## OTi3(0001) surface [P-31c, No. 163], top layer half a plane of O, then 3 Ti
r²SCAN results
E_vac − E_F: 4.0 eV